DFT results

orthorhombic CsCu2VSe4 (space group #40) was studied in DFT-r2SCAN, where its cell volume V equals 862.1 Å³ and its number of formula units Z equals 4. monoclinic Mg7Au (space group #12) was studied in DFT-r2SCAN, where its cell volume V (Z = 2) equals 336.5 Å³. tetragonal LiTaNb2HO3 (space group #123) was studied in DFT-r2SCAN, where its cell volume V (Z = 1) equals 79.76 Å³. A15 trimolybdenum silicide was studied in DFT-PBEsol, where its cell volume V equals 114.6 Å³ and its number of atoms in the cell equals 8. tetragonal NbW4Co5 (space group #123) was studied in r2SCAN-L, where its cell volume V equals 133.8 Å³, its number of formula units Z equals 1 and its volume per atom equals 13.38 Å³. C10H10O2S2 (space group P21) was studied in r2SCAN+rVV10, where its cell volume V equals 474.2 Å³, its number of formula units Z equals 2 and its volume per atom equals 9.880 Å³. NiPd5Si3 (space group I-4m2) was studied in DFT-r2SCAN, where its cell volume V (18 atoms) equals 266.6 Å³. tetragonal BaZn2Ge2 (space group #139) was studied in DFT-PBE, where its cell volume V equals 222.2 Å³ and its number of formula units Z equals 2. Within optB88-vdW, Mg3NSb (space group Pm-3m) is found to have a cell volume V of 84.84 Å³, a number of atoms in the cell of 5 and a volume per atom of 16.97 Å³. 2H-WSSe was studied in r2SCAN+D3(BJ), where its cell volume V equals 115.0 Å³ and its number of atoms in the cell equals 6. orthorhombic CaZnAsI (space group #25) was studied in PET-MAD-S 1.6 (machine-learned potential), where its cell volume V (Z = 1) equals 139.1 Å³ and its volume per atom equals 34.77 Å³. Within SevenNet-0 (machine-learned potential), tetragonal V5CrPd2 (space group #115) is found to have a cell volume V (8 atoms) of 109.9 Å³ and a volume per atom of 13.74 Å³. Within r2SCAN+U+rVV10, monoclinic CoCl2·4H2O (space group #14) is found to have a cell volume V of 583.8 Å³ and a number of formula units Z of 4. Within DFT-PBEsol, orthorhombic MnFeRuNi5 (space group #25) is found to have a cell volume V (Z = 1) of 88.34 Å³ and a volume per atom of 11.04 Å³. Within r2SCAN+rVV10, orthorhombic Al2SbAs (space group #31) is found to have a cell volume V of 206.2 Å³ and a number of formula units Z of 2. Within DFT-r2SCAN, cubic Cu13MnSn3S16 (space group #218) is found to have a cell volume V (Z = 2) of 1225 Å³.